Simulation summary

r²SCAN+rVV10 with HSE06 band edges predicts that Zn<sub>Mg</sub> in MgZnSe<sub>2</sub> in No. 122 (growth conditions giving the lowest defect formation energy) has a formation energy in the +2 charge state with the Fermi level at the valence band maximum of 0.69 eV and a formation energy in the 0 charge state with the Fermi level at the valence band maximum of 0.00 eV.
r²SCAN with HSE06 band edges predicts that V<sub>Si</sub> in Sr<sub>3</sub>Ta<sub>6</sub>Si<sub>4</sub>O<sub>26</sub> in No. 189 (growth conditions giving the lowest defect formation energy) has a formation energy in the +3 charge state with the Fermi level at the valence band maximum of 0.92 eV, a formation energy in the +2 charge state with the Fermi level at the valence band maximum of 2.49 eV, a formation energy in the +1 charge state with the Fermi level at the valence band maximum of 4.29 eV, a formation energy in the 0 charge state with the Fermi level at the valence band maximum of 6.08 eV and a formation energy in the -1 charge state with the Fermi level at the valence band maximum of 8.39 eV.
r²SCAN with HSE06 band edges gives As<sub>Se</sub> in Na<sub>2</sub>PtSe<sub>2</sub> in No. 36 (4a site, fractional coordinates 0, 0.22, 0.5, growth limit where the defect forms most readily) (remark: further charges may be stable) a formation energy in the 0 charge state with the Fermi level at the valence band maximum of 1.17 eV and a formation energy in the -1 charge state with the Fermi level at the valence band maximum of 2.23 eV.
r²SCAN with HSE06 band edges predicts that C<sub>O</sub> in Sr<sub>3</sub>P<sub>6</sub>O<sub>6</sub>N<sub>8</sub> in No. 147 (assuming phase equilibrium with the bulk decomposition products) has a formation energy in the +2 charge state with the Fermi level at the valence band maximum of 2.22 eV, a formation energy in the +1 charge state with the Fermi level at the valence band maximum of 3.10 eV, a formation energy in the -1 charge state with the Fermi level at the valence band maximum of 7.42 eV and a formation energy in the -2 charge state with the Fermi level at the valence band maximum of 11.01 eV.
r²SCAN with HSE06 band edges gives Mo on Ta's site in B-Ta2O5 in C2/c (in the growth that favours it most) a formation energy in the +1 charge state with the Fermi level at the valence band maximum of -2.37 eV, a formation energy in the 0 charge state with the Fermi level at the valence band maximum of 0.67 eV, a formation energy in the -1 charge state with the Fermi level at the valence band maximum of 4.17 eV, a formation energy in the -2 charge state with the Fermi level at the valence band maximum of 7.83 eV and a formation energy in the -3 charge state with the Fermi level at the valence band maximum of 12.40 eV.
r²SCAN with HSE06 band edges gives F<sub>O</sub> in maricite-type AgMgVO<sub>4</sub> (equilibrated with the material's decomposition phases, lattice site 4c (0.38, 0.25, 0.71)) (remark: further charges may be stable) a formation energy in the +1 charge state with the Fermi level at the valence band maximum of -0.52 eV and a formation energy in the 0 charge state with the Fermi level at the valence band maximum of 2.11 eV.
r²SCAN with HSE06 band edges predicts that interstitial La in La3AlO6 in Cmc21 (in the growth that favours it most) has a formation energy in the +3 charge state with the Fermi level at the valence band maximum of -7.44 eV, a formation energy in the +2 charge state with the Fermi level at the valence band maximum of -3.26 eV, a formation energy in the +1 charge state with the Fermi level at the valence band maximum of 1.32 eV, a formation energy in the 0 charge state with the Fermi level at the valence band maximum of 6.09 eV and a formation energy in the -1 charge state with the Fermi level at the valence band maximum of 11.59 eV.
r²SCAN with HSE06 band edges gives Al<sub>Zr</sub> in Zr<sub>3</sub>GeO<sub>8</sub> in No. 121 (4d site at (0, 0.5, 0.25), at the chemical potential limit giving the lowest defect formation energy) (remark: further charges may be stable) a formation energy in the +2 charge state with the Fermi level at the valence band maximum of 0.46 eV, a formation energy in the +1 charge state with the Fermi level at the valence band maximum of 1.45 eV and a formation energy in the -1 charge state with the Fermi level at the valence band maximum of 3.30 eV.